AgF₄Zn [Pc] by DFT-r2SCAN => net spin moment 0.0 μB/atom